Computed values

## Ba3ZnSe4 (space group R-3c), uniaxial strain ∥ [0001]: +1.6%
WC results
total energy per atom referenced to zero strain: 1.402 meV atom⁻¹
longitudinal stress in uniaxial tension (+) or compression (−): 0.900 GPa

## Si (space group C2/m), +1.5% biaxial strain parallel to (001)
PBEsol results
total energy per atom referenced to zero strain: 4.489 meV atom⁻¹
mean in-plane normal stress in the tension-positive convention: 2.270 GPa

## Pt3S2Se2Te2 (space group P3m1), +3% [11-20] uniaxial strain, lateral dimensions fixed
rev-vdW-DF2 results
total energy per atom referenced to zero strain: 9.420 meV atom⁻¹
longitudinal stress in uniaxial tension (+) or compression (−): 4.725 GPa

## Hf2TiNi4Ge4 (space group Immm), +1.6% [010] uniaxial strain, lateral dimensions fixed
MACE-MPA-0 (machine-learned potential) results
total energy per atom referenced to zero strain: 2.598 meV atom⁻¹
longitudinal stress in uniaxial tension (+) or compression (−): 3.481 GPa

## wurtzite BeO (space group P63mc), -2% biaxial strain in the (10-10) plane
WC results
total energy per atom referenced to zero strain: 9.277 meV atom⁻¹
mean in-plane normal stress in the tension-positive convention: -10.34 GPa

## AsSeCl (space group P3m1), -1.5% biaxial strain parallel to (0001)
PET-MAD-S 1.6+D3(BJ) (machine-learned potential) results
total energy per atom referenced to zero strain: 3.099 meV atom⁻¹
mean in-plane normal stress in the tension-positive convention: -1.450 GPa

## Ta2GaC MAX phase (space group P63/mmc), +2% biaxial strain in the (0001) plane
PET-MAD-S 1.6 (machine-learned potential) results
total energy per atom referenced to zero strain: 8.087 meV atom⁻¹
mean in-plane normal stress in the tension-positive convention: 4.198 GPa

## Ba2ZrPbO6 (space group Fm-3m), uniaxial strain ∥ [111]: -1%
PET-MAD-S 1.6 (machine-learned potential) results
total energy per atom referenced to zero strain: 0.966 meV atom⁻¹
longitudinal stress in uniaxial tension (+) or compression (−): -2.012 GPa